Simulation summary

Within r2SCAN, LaY4S5 [Immm] is found to have a 44 component of the elastic stiffness tensor in Voigt notation of 24.6 GPa, a 55 component of the elastic stiffness tensor in Voigt notation of 101 GPa and a 66 component of the elastic stiffness tensor in Voigt notation of 25.8 GPa. Within r2SCAN, VPt2Ag intermetallic [P4/mmm] is found to have an intensity reflection coefficient at 450 nm of 61 %, an intensity reflection coefficient at 550 nm of 65 %, an intensity reflection coefficient at 633 nm of 62 % and an intensity reflection coefficient at 650 nm of 61 %. Interstitial Pt in Pt2SnS6 [C2/m] was studied in r2SCAN+rVV10 with HSE06 band edges, where its unpaired-electron count n_unp at a net charge of +2 equals 0.00, its unpaired-electron count n_unp at a net charge of +1 equals 1 and its unpaired-electron count n_unp at a net charge of 0 equals 0.00. ScPdSn4 intermetallic [I4/mcm] was studied in r2SCAN, where its plasma energy equals 3.70 eV, its √⟨v_F²⟩ equals 5.57 ×10⁵ m/s, its ρ0 × λ equals 21.9 ×10⁻¹⁶ Ω m², its smallest principal plasma frequency equals 3.62 eV, its maximum plasma frequency equals 3.84 eV and its product of bulk resistivity and mean free path (ρ0λ) along the optimal axis equals 21.7 ×10⁻¹⁶ Ω m². TiNiIr [P63/mmc] was studied in PBEsol+SOC, where its highest phonon energy ħω_max equals 40 meV. RhPtZn3Sn2 intermetallic [P6_3/mmc] was studied in r2SCAN, where its CIELAB lightness equals 75, its CIE 1976 a* coordinate equals 3, its b* value equals -1 and its chroma C* equals 3. Within r2SCAN+rVV10, the barium hafnium sulfide BaHfS3 [C2/m] is found to have a me* of 0.34 mₑ. Cs4FI3 [Pm-3m] was studied in MVS, where its me* equals 0.43 mₑ. Within HISS, C7H8N4Te [P2_1] is found to have a calculated Eg^dir of 2.698 eV. Within r2SCAN, the manganese chromium sulfide MnCr2S4 [C2/m] (temperature: 600 K) is found to have an a-axis lattice thermal conductivity of 1.9 W/mK, a κL along b of 4.0 W/mK and a κL along c of 2.6 W/mK. Within r2SCAN, BiMgO2F [P21/m] is found to have a Pugh's ratio B/G of 1.62, a longitudinal sound velocity vL of 3.65 km/s, a transverse acoustic velocity of 2.12 km/s, a vm of 2.36 km/s, a Debye temperature θD of 286 K and a minimum lattice thermal conductivity κ_min of 0.73 W/mK. Within r2SCAN, LaAgAl4Ge2 [R-3m] (remark: metallic, and in good metals electrons carry most of the heat) is found to have a Pugh's ratio B/G of 1.72, a longitudinal sound velocity vL of 5.42 km/s, a transverse acoustic velocity of 3.10 km/s, a vm of 3.45 km/s, a Debye temperature θD of 372 K and a minimum lattice thermal conductivity κ_min of 0.85 W/mK. Within r2SCAN, Ga2MnS2Se2 [P1] is found to have a DOS effective mass md* of the conduction band of 1.3 mₑ, a NC (300 K) of 3.8e+19 cm^-3, a CB1–CB2 separation within the CBM spin channel of 0.06 eV, an effective mass of holes of 1.9 mₑ, a valence-band density-of-states effective mass of 2.6 mₑ and an effective DOS Nv (T = 300 K) of 1e+20 cm^-3. Within r2SCAN, wurtzite CdO is found to have a root-mean-square displacement of Cd along one axis at 0 K of 0.043 Å and a root-mean-square displacement of O along one axis at 0 K of 0.060 Å. the barium aluminum oxide BaAl4O7 [Pmn2_1] was studied in r2SCAN (remark: signs depend on the cell's orientation), where its piezoelectric modulus e15 equals 0.15 C/m², its piezoelectric modulus e24 equals 0.42 C/m², its piezoelectric modulus e31 equals 0.38 C/m², its piezoelectric modulus e32 equals 0.26 C/m² and its piezoelectric modulus e33 equals 1.80 C/m². chalcopyrite CuAlS2 [I-42d] (at 300 K) was studied in r2SCAN, where its cubic-to-harmonic force ratio in percent at classical thermal displacements equals 20, its 100 × τ_4ph⁻¹/τ_total⁻¹ for heat-carrying modes equals 15 and its Wigner coherence term as a percentage of total κL equals 2. Within HSE06, the barium osmium fluoride BaOs2F12 [P-1] is found to have a calculated E_gap of 3.68 eV. Within r2SCAN, the potassium lithium barium hydride KLiBaH4 [Cmcm] is found to have a hole effective mass along the c axis of 0.79 mₑ and an effective mass of holes in the a direction of 0.81 mₑ. Fm-3m TiN(100) on F-43m AlP(110) was studied in r2SCAN+rVV10 with HSE06 band edges (remark: this method failed a lab check: a barrier's change between two metals on one substrate), where its φBn equals 0.712 eV and its φBp equals 1.55 eV. The (001) surface of NdOs2Si2 [I4/mmm] (ending in half a plane of Nd over Si) was studied in r2SCAN, where its isotropic surface stress f (tensile positive) equals 0.1 N/m. Within r2SCAN+U, Cr2MoO6Si [P1] (temperature: 300 K) is found to have a κ_lat of 11 W/mK, a phonon thermal conductivity of the isotopically pure crystal of 11 W/mK, a lattice thermal conductivity at a crystallite size of 100 nm of 6.7 W/mK, a lattice thermal diffusivity αL of 3.8 mm²/s, a volumetric heat capacity at constant volume of 2.94 MJ/(m³ K) and a heat-capacity-weighted relative anharmonic linewidth (% of phonon frequency) of 1.4. Within MACE-MPA-0 (machine-learned potential), the zirconium arsenide Zr2As [P4/nmm] is found to have a V/N of 19.3 Å^3/atom. Within r2SCAN+rVV10, the calcium ytterbium antimonide Ca3YbSb3 [Cc] is found to have a partial DOS of Ca 3d states at EF per eV and Ca atom of 0.16, a partial DOS of Yb 5d states at EF per eV and Yb atom of 0.16, a partial DOS of Yb 4f states at EF per eV and Yb atom of 2.91, a partial DOS of Sb 5s states at EF per eV and Sb atom of 0.006 and a partial DOS of Sb 5p states at EF per eV and Sb atom of 0.55. the sodium manganese neptunium nitride Na3MnNp2N6 [C2/m] was studied in r2SCAN, where its nearest-neighbour Np–N distance equals 1.97 Å, its nearest-neighbour Mn–N distance equals 2.00 Å and its nearest-neighbour Na–N distance equals 2.52 Å.